NiMnAsO6 (P-31c) | r2SCAN+U | first-neighbor distance r(As–O): 1.82 Å | first-neighbor distance r(Mn–O): 1.88 Å | first-neighbor distance r(Ni–O): 2.06 Å
InAlP2 (I-42d), interstitial P | HSE06 (remark: further charges may be stable) | trap level E_t − E_v (+3/+1): 0.11 eV | trap depth E_c − E_t (+3/+1): 2.25 eV | trap level E_t − E_v (+1/0): 1.21 eV | trap depth E_c − E_t (+1/0): 1.14 eV | trap level E_t − E_v (0/-1): 1.45 eV | trap depth E_c − E_t (0/-1): 0.91 eV
Fe3Rh2Pd (P4/mmm) | r2SCAN | single-crystal elastic constant C11: 292 GPa | single-crystal elastic constant C12: 111 GPa | single-crystal elastic constant C13: 180 GPa | single-crystal elastic constant C33: 232 GPa | single-crystal elastic constant C44: 90.8 GPa | single-crystal elastic constant C66: 70.3 GPa
Zr2Pd9Cu (P4/mmm) | HSE06 | mean density of states in a window of roughly ±0.4 eV centred on E_F: 0.415 states/eV per atom
Ag3Zn2Ga2 (C2/m) | r2SCAN (remark: metallic, and in good metals electrons carry most of the heat) | bulk-to-shear modulus ratio: 4.04 | longitudinal wave speed c_L: 3.69 km s⁻¹ | S-wave velocity V_S: 1.59 km s⁻¹ | mean sound velocity v_m: 1.80 km s⁻¹ | Debye temperature: 211 K | κ_ph,min: 0.60 W/m-K
ordered Mg0.25Hg0.125Zn0.625S (P3m1) | HSE06 | lowest q = 0 optical phonon frequency ν_opt (minus sign if imaginary): 22.74 cm⁻¹
Pca21 ZrO2(100) on I41/a ZrGeO4(001) | r2SCAN+rVV10 with HSE06 band edges | valence band lineup (ZrO2 measured from ZrGeO4): 0.277 eV | conduction band lineup (ZrO2 measured from ZrGeO4): -0.0439 eV
Sr4NiZn3 (Pm), wavelength: 555, thickness: 200 | r2SCAN | lowest of the three principal plasma energies: 2.34 eV | intermediate-to-maximum principal plasma frequency ratio: 0.63 | reflectivity at 555 nm: 62 % | −Re(ε)/Im(ε) at a wavelength of 555 nm: 0.92 | color coordinate L*: 82.9 | red–green coordinate a*: 1
InB3P2Sb2 (P3m1) | r2SCAN | volume per atom: 18.1 A^3/atom
half-Heusler TaFeSb, (100) surface plane, spin-restricted | r2SCAN | surface energy σ: 2.57 J m⁻²
RbKZnO2 (I4mm) | MACE-MPA-0 (machine-learned potential) | lowest q = 0 optical phonon frequency ν_opt (minus sign if imaginary): 67.10 cm⁻¹
La(OH)Br2 (P2_1/m) | r2SCAN+rVV10 | E above hull: 31 meV per atom | cohesive energy E_c: 4.72 eV atom⁻¹ | D_calc: 5.08 g/cc
Nb3GeC (Cmcm) | r2SCAN | partial DOS of Nb 4d states at E_F per eV and Nb atom: 0.64 | partial DOS of Ge 4s states at E_F per eV and Ge atom: 0.010 | partial DOS of Ge 4p states at E_F per eV and Ge atom: 0.12 | partial DOS of C 2p states at E_F per eV and C atom: 0.11
Na(H3PO4)(HSO4) (P2_1) | r2SCAN+rVV10 | specific heat at constant volume at 298 K: 0.911 J/(g K)
SrPt2Zn4 (P4_2/mnm), (001) surface plane, 10.3 Å slab | HISS | calculated band-gap energy: 0.00 eV
EuZn2P2 (P-3m1) | vdW-DF3-opt2 | volume per atom: 19.3 A^3/atom
MnNiIr6 (P4/mmm) | r2SCAN | reflectivity for light of wavelength 450 nm: 74 % | reflectivity for light of wavelength 550 nm: 71 % | reflectivity for light of wavelength 633 nm: 70 % | reflectivity for light of wavelength 650 nm: 70 %
MnFe3Se4 (P-42m), Au replacing Mn (Au_Mn), substituted fraction x = 1/4 | PBEsol+DMFT | largest lasting magnetic moment of any d shell in the paramagnetic regime: 2.369 Bohr magnetons | max. instantaneous d moment: 2.683 Bohr magnetons
PbCdCoO4 (Imma) | r2SCAN+U | magnetization M: 0.00 μ_B/atom
SrCdBiF (P4/nmm), under uniaxial strain of -2% in the [110] direction | r2SCAN | lowest q = 0 optical phonon frequency ν_opt (minus sign if imaginary): 42.53 cm⁻¹
Ca4NiSe5 (R-3m) | HSE06 | highest spin moment of any atom: 1.549 Bohr magnetons
Mg2MnTiN4 (P2/m) | r2SCAN shifted to the HSE06 gap | RI (long-wavelength limit): 3.07 | electronic part of the relative permittivity (ε_el): 9.44 | index of refraction at 589 nm: 3.59 | Δn (long-wavelength limit): 0.493 | Δn(589 nm): 0.875 | energy at which direct absorption first reaches 1 per micrometre: 2.29 eV
La2OsAgC (P4/mmm) | r2SCAN | mean net atomic charge of La from Bader analysis: 1.54 e | mean net atomic charge of Os from Bader analysis: -0.63 e | mean net atomic charge of Ag from Bader analysis: -0.97 e | mean net atomic charge of C from Bader analysis: -1.47 e
InN (F-43m), C on N's site | r2SCAN with HSE06 band edges (remark: further charges may be stable) | number of unpaired electrons per defect of charge 0: 1
Ca3Y3MnSe8 (R-3m) | r2SCAN+rVV10 | g(E_F): 0.20 per eV per atom
RbWF6 (P-1) | r2SCAN+U | effective valence band density of states (300 K): 8.6e+20 cm⁻³
RbCu2MoBr8 (P-1) | r2SCAN+U+rVV10 | conduction-band effective mass: 5.60 mₑ
CuHfF2 (P2/c) | r2SCAN | volume per atom: 13.0 A^3/atom
Ba2SnS4 (Pna2_1) | r2SCAN+rVV10 | modulus of rigidity (G): 15.3 GPa | E-modulus: 40.3 GPa | Poisson's ratio σ: 0.31 | D_calc: 4.17 g/cc | bulk modulus: 35.7 GPa | universal elastic anisotropy (A_U): 0.32 [experimental value: density 4.18 g/cm³ (orthorhombic, calculated from lattice parameters, X-ray)]
AlCrF6 (P312) | r2SCAN+U (remark: the magnetic order is undecided) | magnetization M: 0.38 μ_B/atom
Ni2PdZn3 (P4/mmm) | r2SCAN | volume per atom: 12.4 A^3/atom
ordered Mg0.75Zn0.25O (Cm), Mg vacancy hopping, ion charge: 2, path: the easiest | HSE06 on a learned potential's paths | migration barrier: 1.30 eV